{"formula": "TaNb2", "sg": "I4/mmm", "xc": "DFT (r2SCAN)", "energy above hull [meV/atom]": 4, "cohesive energy [eV/atom]": 6.94, "states at Fermi level [per eV per atom]": 1.31, "unenhanced Sommerfeld coefficient [mJ/(mol K²)]": 9.27, "density [g/cm³]": 11.27, "formation energy with spin-orbit coupling [eV/atom]": -0.003}
{"formula": "Ru2IrGa4", "sg": "I4/mmm", "xc": "DFT (r2SCAN)", "energy above hull [meV/atom]": 54, "cohesive energy [eV/atom]": 4.84, "states at Fermi level [per eV per atom]": 0.20, "unenhanced Sommerfeld coefficient [mJ/(mol K²)]": 3.36, "density [g/cm³]": 10.67, "formation energy with spin-orbit coupling [eV/atom]": -0.386}
{"formula": "Ti6RhAl2", "sg": "P-62m", "xc": "DFT (r2SCAN)", "energy above hull [meV/atom]": 67, "cohesive energy [eV/atom]": 4.92, "states at Fermi level [per eV per atom]": 0.90, "unenhanced Sommerfeld coefficient [mJ/(mol K²)]": 18.99, "density [g/cm³]": 4.92}
{"formula": "ZnO", "sg": "R3m", "xc": "DFT (r2SCAN)", "isochoric heat capacity (50 K) [J/(mol K)]": 8.0, "isochoric heat capacity (100 K) [J/(mol K)]": 18.0, "isochoric heat capacity (200 K) [J/(mol K)]": 32.4, "isochoric heat capacity (298 K) [J/(mol K)]": 39.8, "isochoric heat capacity (600 K) [J/(mol K)]": 47.0, "isochoric heat capacity (1000 K) [J/(mol K)]": 48.8, "measured": "ZnO (hexagonal, P63mc): heat capacity 40.2 J/(mol K) (single crystal)"}
{"formula": "La3Rh4Ga4", "sg": "C2/m", "xc": "DFT (r2SCAN)", "energy above hull [meV/atom]": 45, "cohesive energy [eV/atom]": 4.93, "states at Fermi level [per eV per atom]": 0.65, "unenhanced Sommerfeld coefficient [mJ/(mol K²)]": 16.8, "density [g/cm³]": 8.00}
{"formula": "YRu2Si2", "sg": "I4/mmm", "xc": "DFT (r2SCAN)", "vibrational entropy (50 K) [J/(mol K)]": 8.0, "vibrational entropy (100 K) [J/(mol K)]": 35.0, "vibrational entropy (200 K) [J/(mol K)]": 88.5, "vibrational entropy (298 K) [J/(mol K)]": 129.5, "vibrational entropy (600 K) [J/(mol K)]": 211.0, "vibrational entropy (1000 K) [J/(mol K)]": 273.5}
{"formula": "Co4Al3Si", "sg": "P4/mmm", "xc": "PBEsol+DMFT", "electronic heat capacity coefficient γ [mJ/(mol K²)]": 23.096}
{"formula": "C4H2KN3O", "sg": "P21/c", "xc": "r2SCAN+rVV10", "vibrational entropy (50 K) [J/(mol K)]": 22, "vibrational entropy (100 K) [J/(mol K)]": 64, "vibrational entropy (200 K) [J/(mol K)]": 132, "vibrational entropy (298 K) [J/(mol K)]": 187, "vibrational entropy (600 K) [J/(mol K)]": 310, "vibrational entropy (1000 K) [J/(mol K)]": 421}
{"formula": "Nb3Pd2Al3", "sg": "P-62m", "xc": "PBEsol+DMFT", "electronic heat capacity coefficient γ [mJ/(mol K²)]": 18.568}
{"formula": "Sc2Ti2GaGe", "sg": "P4mm", "case": "1 + 1 superlattice", "xc": "PBEsol+DMFT", "electronic heat capacity coefficient γ [mJ/(mol K²)]": 19.680}
{"formula": "VTi2Si2C5", "sg": "P3m1", "case": "on the lattice of NbTi2Si2C5", "xc": "PBEsol+DMFT", "electronic heat capacity coefficient γ [mJ/(mol K²)]": 18.44}
{"formula": "CaGaIrO6", "sg": "P-31c", "xc": "DFT (r2SCAN)", "vibrational entropy (50 K) [J/(mol K)]": 14.4, "vibrational entropy (100 K) [J/(mol K)]": 47.7, "vibrational entropy (200 K) [J/(mol K)]": 119.7, "vibrational entropy (298 K) [J/(mol K)]": 180.9, "vibrational entropy (600 K) [J/(mol K)]": 315.9, "vibrational entropy (1000 K) [J/(mol K)]": 425.7}
{"formula": "Sc2AgSn", "sg": "P4/mmm", "xc": "DFT (r2SCAN)", "energy above hull [meV/atom]": 86, "cohesive energy [eV/atom]": 4.04, "states at Fermi level [per eV per atom]": 0.67, "unenhanced Sommerfeld coefficient [mJ/(mol K²)]": 6.28, "density [g/cm³]": 6.18, "formation energy with spin-orbit coupling [eV/atom]": -0.492}
{"formula": "Er2B2O5Cl2", "sg": "Pbam", "xc": "DFT (r2SCAN)", "vibrational entropy (50 K) [J/(mol K)]": 34, "vibrational entropy (100 K) [J/(mol K)]": 90, "vibrational entropy (200 K) [J/(mol K)]": 184, "vibrational entropy (298 K) [J/(mol K)]": 254, "vibrational entropy (600 K) [J/(mol K)]": 406, "vibrational entropy (1000 K) [J/(mol K)]": 534}
{"formula": "TiRhP", "sg": "Pnma", "xc": "DFT (r2SCAN)", "energy above hull [meV/atom]": 0.0, "cohesive energy [eV/atom]": 5.75, "states at Fermi level [per eV per atom]": 0.14, "unenhanced Sommerfeld coefficient [mJ/(mol K²)]": 0.99, "density [g/cm³]": 7.36}
{"formula": "LiSc2O3", "sg": "C2/m", "xc": "r2SCAN, harmonic, at constant volume", "harmonic heat capacity at 298 K by r2SCAN [J/(mol K)]": 119.4}
{"formula": "BaCu3", "sg": "R-3m", "xc": "DFT (r2SCAN)", "energy above hull [meV/atom]": 0.0, "cohesive energy [eV/atom]": 3.46, "states at Fermi level [per eV per atom]": 0.41, "unenhanced Sommerfeld coefficient [mJ/(mol K²)]": 3.84, "density [g/cm³]": 6.38}
{"formula": "Ca2Ir2Si2B", "sg": "C2/m", "xc": "DFT (r2SCAN)", "energy above hull [meV/atom]": 0.0, "cohesive energy [eV/atom]": 5.71, "states at Fermi level [per eV per atom]": 0.21, "unenhanced Sommerfeld coefficient [mJ/(mol K²)]": 3.57, "density [g/cm³]": 7.12, "formation energy with spin-orbit coupling [eV/atom]": -0.857}
{"formula": "TiAl2", "sg": "I41/amd", "case": "at 10 GPa", "xc": "PBEsol+DMFT", "electronic heat capacity coefficient γ [mJ/(mol K²)]": 2.373}
{"formula": "ordered BaGe2Te1.5Se3.5", "sg": "R32", "xc": "r2SCAN+rVV10, harmonic", "ratio of the lowest phonon gap's upper edge to its lower (1 if there is no gap) by r2SCAN": 1.05, "zero-point energy by r2SCAN [meV per atom]": 24.1, "vibrational entropy at 298 K by r2SCAN [J/(mol K)]": 352.8}
{"formula": "AgGeF5", "sg": "C2/c", "xc": "DFT (r2SCAN)", "isochoric heat capacity (50 K) [J/(mol K)]": 41.3, "isochoric heat capacity (100 K) [J/(mol K)]": 77.0, "isochoric heat capacity (200 K) [J/(mol K)]": 121.1, "isochoric heat capacity (298 K) [J/(mol K)]": 143.5, "isochoric heat capacity (600 K) [J/(mol K)]": 165.2, "isochoric heat capacity (1000 K) [J/(mol K)]": 170.8}
{"formula": "ZrVC", "sg": "C2/m", "xc": "PBEsol+DMFT", "electronic heat capacity coefficient γ [mJ/(mol K²)]": 6.315}
{"formula": "Y2PdAg", "sg": "P4/mmm", "xc": "PBEsol+DMFT", "electronic heat capacity coefficient γ [mJ/(mol K²)]": 7.048}
{"formula": "Sr2Cd6In", "sg": "P-3m1", "case": "element: Sr", "xc": "PBEsol, harmonic, at constant volume", "harmonic heat capacity at 298 K by PBEsol [J/(mol K)]": 220.5}
{"formula": "ordered Cs0.25K0.25Na0.5Li3SiO4", "sg": "I4/m", "xc": "DFT (r2SCAN)", "vibrational entropy (50 K) [J/(mol K)]": 9.9, "vibrational entropy (100 K) [J/(mol K)]": 36.9, "vibrational entropy (200 K) [J/(mol K)]": 98.1, "vibrational entropy (298 K) [J/(mol K)]": 154.8, "vibrational entropy (600 K) [J/(mol K)]": 282.6, "vibrational entropy (1000 K) [J/(mol K)]": 389.7}
{"formula": "Ba3MgIrO6", "sg": "R-3c", "xc": "DFT (r2SCAN)", "isochoric heat capacity (50 K) [J/(mol K)]": 53, "isochoric heat capacity (100 K) [J/(mol K)]": 118, "isochoric heat capacity (200 K) [J/(mol K)]": 196, "isochoric heat capacity (298 K) [J/(mol K)]": 231, "isochoric heat capacity (600 K) [J/(mol K)]": 262, "isochoric heat capacity (1000 K) [J/(mol K)]": 270}
{"formula": "Hf3Ti2In", "sg": "Cmmm", "xc": "PBEsol+DMFT", "electronic heat capacity coefficient γ [mJ/(mol K²)]": 19.644}
{"formula": "amorphous Si0.64B0.29Al0.07O0.5N0.88", "xc": "r2SCAN+rVV10", "remark": "a learned potential made the glass", "vibrational entropy at 300 K [k_B per atom]": 1.26, "zero-point energy [meV/atom]": 116}
{"formula": "UGeO4", "sg": "I41/a", "xc": "r2SCAN+U", "vibrational entropy (50 K) [J/(mol K)]": 8.4, "vibrational entropy (100 K) [J/(mol K)]": 30.0, "vibrational entropy (200 K) [J/(mol K)]": 78.0, "vibrational entropy (298 K) [J/(mol K)]": 119.4, "vibrational entropy (600 K) [J/(mol K)]": 208.2, "vibrational entropy (1000 K) [J/(mol K)]": 280.8}
{"formula": "amorphous Mo58Ti16Al14Nb12", "xc": "DFT (r2SCAN)", "remark": "a learned potential made the glass; some cells are partly ordered", "vibrational entropy at 300 K [k_B per atom]": 3.78, "zero-point energy [meV/atom]": 34.8}
{"formula": "Ni3Te2", "sg": "Cmcm", "xc": "PBEsol+DMFT", "electronic heat capacity coefficient γ [mJ/(mol K²)]": 10.995}
{"formula": "La6MgAg", "sg": "I4/mmm", "xc": "DFT (r2SCAN)", "energy above hull [meV/atom]": 18, "cohesive energy [eV/atom]": 3.61, "states at Fermi level [per eV per atom]": 0.93, "unenhanced Sommerfeld coefficient [mJ/(mol K²)]": 17.52, "density [g/cm³]": 5.86}